| Compound | Space group | Functional | Result |
|---|---|---|---|
| MgBeSn2P4 | I-4 | r2SCAN meta-GGA | electron Frohlich coupling 0.209; electron polaron binding 9.2 meV; electron polaron mass 0.28 m_e; hole Frohlich coupling 0.272; hole polaron binding 12 meV; hole polaron mass 0.44 m_e |
| RbNa3Li12Si4O16 | I4/m | r2SCAN meta-GGA | electron Frohlich coupling 3.10; electron polaron binding 199 meV; electron polaron mass 1.1 m_e; hole Frohlich coupling 7.38; mean longitudinal polar phonon 61 meV |
| BaCaZnP2 | Cmc2_1 | r2SCAN+rVV10 and r2SCAN | electron Frohlich coupling 0.728; electron polaron binding 24 meV; electron polaron mass 0.39 m_e; hole Frohlich coupling 0.856; hole polaron binding 29 meV; hole polaron mass 0.70 m_e |
| ordered Mg0.2Zn0.8Se | P3m1 | r2SCAN meta-GGA | electron Frohlich coupling 0.450; electron polaron binding 15 meV; electron polaron mass 0.15 m_e |
| Sr3Ta6Si4O26 | P-62m | r2SCAN meta-GGA | electron Frohlich coupling 6.21; hole Frohlich coupling 14.6; mean longitudinal polar phonon 67 meV |
| Cu2InAlSe4 | I-42m | r2SCAN meta-GGA | electron Frohlich coupling 0.176; electron polaron binding 5.0 meV; electron polaron mass 0.096 m_e; hole Frohlich coupling 0.451; hole polaron binding 13 meV |
| Ba3MoO6 | C2/m | r2SCAN meta-GGA | electron Frohlich coupling 3.03; electron polaron binding 183 meV; electron polaron mass 1.8 m_e; hole Frohlich coupling 4.36; hole polaron binding 268 meV; hole polaron mass 5.7 m_e |
| I-Cu2WS4 | I-42m | r2SCAN+rVV10 and r2SCAN | electron Frohlich coupling 0.167; electron polaron binding 8.3 meV; electron polaron mass 1.3 m_e; hole Frohlich coupling 0.147; hole polaron binding 7.3 meV; hole polaron mass 1.1 m_e |
| Sr2Ca2Sb2S | I4/mmm | r2SCAN+rVV10 and r2SCAN | electron Frohlich coupling 1.32; electron polaron binding 25 meV; electron polaron mass 0.37 m_e; hole Frohlich coupling 2.11; hole polaron binding 39 meV; mean longitudinal polar phonon 18 meV |
| BaIn2Te2S2 | Cccm | r2SCAN+rVV10 and r2SCAN | electron Frohlich coupling 1.26; electron polaron binding 28 meV; electron polaron mass 0.53 m_e; hole Frohlich coupling 2.08; hole polaron binding 47 meV; mean longitudinal polar phonon 22 meV |
| CuGaSnS4 | I-4 | r2SCAN meta-GGA | electron Frohlich coupling 0.379; electron polaron binding 13 meV; electron polaron mass 0.25 m_e; hole Frohlich coupling 0.798; hole polaron binding 27 meV |
| MgSn(AsO4)2 | C2/m | r2SCAN meta-GGA | electron Frohlich coupling 1.76; electron polaron binding 117 meV; electron polaron mass 0.55 m_e; hole Frohlich coupling 5.15; hole polaron binding 363 meV; mean longitudinal polar phonon 65 meV |
| CaY2HfO6 | R3 | r2SCAN meta-GGA | electron Frohlich coupling 2.00; electron polaron binding 155 meV; electron polaron mass 0.87 m_e; mean longitudinal polar phonon 75 meV |
| SrGeTeO6 | P312 | r2SCAN meta-GGA | electron Frohlich coupling 2.18; electron polaron binding 134 meV; electron polaron mass 0.73 m_e; mean longitudinal polar phonon 60 meV |
| Rh2O3 | R-3c | r2SCAN meta-GGA | electron Frohlich coupling 0.211; electron polaron binding 14 meV; electron polaron mass 2.6 m_e; hole Frohlich coupling 0.225; hole polaron binding 15 meV; hole polaron mass 3.0 m_e |
| InAl2N3 | Cc | r2SCAN meta-GGA | electron Frohlich coupling 0.553; electron polaron binding 51 meV; electron polaron mass 0.28 m_e; hole Frohlich coupling 1.72; hole polaron binding 161 meV; hole polaron mass 2.7 m_e |